DFT results

Formula	Symmetry	Case	Theory	Remark	Result
ordered Mg₀.₂₅Zn₀.₇₅Se₀.₂₅S₀.₂₅Te₀.₅	#6	-	DFT-PBEsol	-	transverse speed of sound in a polycrystal 2.143 km/s; elastic Debye temperature 243.6 K
TiMnNiAl	#216	-	DFT-r2SCAN	-	mean phonon frequency 259 cm-1; Debye temperature of the mean phonon frequency 497 K; widest phonon gap 32 cm-1; zero point energy 48.2 meV/atom; isochoric specific heat at 298 K 0.462 J/(g K)
CaAg₂Au	#63	-	DFT-r2SCAN	-	theoretical band gap with spin-orbit coupling 0.00 eV
PbVO(PO₄)	#2	-	r2SCAN+U	-	Curie Weiss temperature -18 K
Li₆UO₆	#166	n-type conduction	HSE06 + SOC	The electrons are so heavy that they may hop rather than move in bands, which the calculation assumes	Seebeck coefficient at 900 K (doping 1e+18 per cm³) -816 μV/K; Seebeck coefficient at 900 K (doping 1e+19 per cm³) -619 μV/K; Seebeck coefficient at 900 K (doping 1e+20 per cm³) -420 μV/K; Seebeck coefficient at 900 K (doping 1e+21 per cm³) -216 μV/K
orthorhombic Fe₃B	-	-	DFT-r2SCAN	-	volume 9.9 Å³ per atom
La₃PN	#11	-	r2SCAN+rVV10	-	mean Bader charge (La) 1.23 e; mean Bader charge (P) -1.90 e; mean Bader charge (N) -1.79 e
Ba₂PAt	#166	-	r2SCAN+rVV10	-	nearest neighbours (Ba–P) 3.20 Å; nearest neighbours (Ba–At) 3.75 Å
RhAl₂	#227	-	DFT-r2SCAN	-	states at the Fermi level per eV per atom of its element (Rh 4d) 0.43; states at the Fermi level per eV per atom of its element (Al 3p) 0.29
Na₂Tl₃InBr₆	#12	-	r2SCAN+rVV10	-	electrons per atom (filled shells, Br 4p) 5.5; band centre from the valence band top (filled shells, Br 4p) -2.68 eV
RuAl deposited on β-Ga₂O₃ (100)	-	-	DFT-r2SCAN	-	interface energy -1.92 J/m²
Ti₂VGa	#40	-	DFT-r2SCAN	-	mean Bader charge (Ti) 0.77 e; mean Bader charge (V) 0.03 e; mean Bader charge (Ga) -1.58 e
Li₁₂OsMo₅O₂₄	#1	(101̄)-oriented surface	DFT-r2SCAN	may be polar	surface energy 0.45 J/m²
Zr₂VFe₃	#166	pressurized to 12 GPa	DFT (LDA)	doubtful: the result may owe much to the strain of another method's geometry	net moment 0.39 μB per atom
Ta₃MnRu₂	#65	-	DFT-r2SCAN	-	states at Fermi level with spin-orbit coupling 0.73 per eV per atom; cohesive energy with spin-orbit coupling 6.62 eV/atom
TlNiAtO₆	#149	-	r2SCAN+U	-	field gradient Vzz (At) 4.26 ×10²¹ V/m²; field gradient's asymmetry (At) 0.00; field gradient Vzz (O) 14.1 ×10²¹ V/m²; field gradient's asymmetry (O) 0.81; quadrupole coupling size (O) 8.74 MHz; highest NQR line (O) 2.38 MHz
Lu3GaN	Pm-3m	-	vdW-DF2	-	density of states within about 0.2 eV of the Fermi level 0.401 states/eV per atom
P6₃/mmc MoTe₂ (0001) with a Fm3̄m SrS (100) overlayer	-	-	r2SCAN+rVV10	-	work of separation 0.354 J/m²; shortest distance across 3.75 Å; interface dipole -0.285 eV
TlAg2GaS4	I-4	-	DFT-r2SCAN	-	field gradient Vzz (S) -8.78 ×10²¹ V/m²; field gradient's asymmetry (S) 0.83; quadrupole coupling size (S) 14.7 MHz; highest NQR line (S) 8.16 MHz
P3̄m1 MgCl₂ (0001)/Fm3̄m SrO (100) heterojunction	-	-	r2SCAN+rVV10 with HSE06 band edges	-	valence offset (film less substrate) -4.35 eV; conduction offset (film less substrate) -2.13 eV
LaInOTe₂	#39	-	DFT-PBEsol	doubtful: the gap is so narrow that the bands may be inverted	mean electron mass 0.46 electron masses
ScNi₂B₂C	#139	-	DFT-r2SCAN	-	volume 10.0 Å³ per atom
ZrMoAl₆	#123	-	DFT-r2SCAN	-	energy of formation -0.41 eV per atom
La₃O₂N	#70	-	DFT-r2SCAN	-	field gradient Vzz (N) -0.09 ×10²¹ V/m²; field gradient's asymmetry (N) 0.78; quadrupole coupling size (N) 0.044 MHz; highest NQR line (N) 0.042 MHz
La₂O₂Te	#139	F substituting for Te, defect formation energy minimized over growth conditions	r2SCAN with HSE06 band edges	-	formation energy with Fermi level at valence band top (charge +1) -1.23 eV; formation energy with Fermi level at valence band top (charge 0) 1.05 eV
Tl₃Cu₂Br₇	#139	-	r2SCAN+rVV10	-	states at Fermi level with spin-orbit coupling 0.22 per eV per atom
BaAu₁₀In₂	#69	-	DFT-r2SCAN	-	interband ε2 (3 eV) 7.3; interband ε2 (5 eV) 4.8
Pb₃SnTe₄	#221	(110)-oriented surface, top layer half a layer of Pb₂Te₂, then PbSnTe₂, from the bulk band edges	r2SCAN+rVV10	-	surface electron affinity 3.75 eV
CsMnI₃	#194	-	r2SCAN+U+rVV10	-	shear modulus 5.4 GPa; Young's modulus 14.5 GPa; Poisson ratio 0.35; density 4.76 g/cm³; hydrostatic bulk modulus 15.6 GPa; universal anisotropy index 6.8
LiY₄S₅	#87	-	DFT-r2SCAN	-	electrons per atom (filled shells, Y 4d) 2.1; electrons per atom (filled shells, S 3p) 4.7; band centre from the Fermi level (filled shells, S 3p) -5.13 eV
anti-Ruddlesden–Popper Ba₄As₂O	-	holes	HSE06 + SOC	-	Seebeck coefficient at 600 K (doping 1e+18 per cm³) 523 μV/K; Seebeck coefficient at 600 K (doping 1e+19 per cm³) 329 μV/K; Seebeck coefficient at 600 K (doping 1e+20 per cm³) 171 μV/K; Seebeck coefficient at 600 K (doping 1e+21 per cm³) 101 μV/K
BaAu₂SiTe₃Se	#1	-	TASK	-	hole mass (harmonic mean over directions) 0.529 m_e